Calculated properties

When Cu3Pd2Ba (P6/mmm, No. 191) is calculated with DFT-PBEsol, the ρλ perpendicular to the c-axis is 14.55 10⁻¹⁶ Ω m², the c-axis resistivity–mean free path product is 17.31 10⁻¹⁶ Ω m², the Poisson's ratio from the Hill-averaged bulk and shear moduli is 0.321, the isotropic aggregate V_P is 4.236 km/s, the transverse sound velocity v_t of the polycrystalline aggregate is 2.173 km/s and the θ_D^el is 281.2 K. When the (001) surface of Cd2GeSiAs4 (I-4) (ending in half a plane of As over CdGe, from the bulk band edges) is calculated with DFT-HSE06, the surface ionisation energy is 5.33 eV. We ran MACE-MPA-0 (machine-learned potential) on Zn3Mg3S2Se4 (Cm, No. 8) (+1% uniaxial strain parallel to [010]) (remark: without LO-TO splitting) and found that its highest-frequency Γ mode without LO–TO splitting is 321 cm^-1. When InGa3P2Bi2 (P-4m2) is calculated with DFT (LDA), the average volume per atom is 26.1 Å³ per atom. When Li on Zn's site in Cd4ZnSe5 (R3m) (in the growth that favours it most) is calculated with r²SCAN+rVV10 with HSE06 band edges (remark: further charges may be stable), the ΔH_f (E_F = E_VBM + E_g/2) is 0.03 eV. When Ba5B3O9Br (P21, No. 4) is calculated with r²SCAN+U ΔSCF, scaled to measurement, the estimated lowest 4f→5d absorption energy of Ce³⁺ is 3.29 eV. When monoclinic Ga2O3 (100) on orthorhombic AlInN2 (010) [wurtzite (10-10)] is calculated with r²SCAN+rVV10 with HSE06 band edges, the VBM of Ga2O3 relative to AlInN2 is -1.76 eV and the CBM of Ga2O3 relative to AlInN2 is -0.105 eV. When Ir2W (Cmcm, No. 63) is calculated with DFT-r2SCAN, the calculated bandgap is 0.00 eV.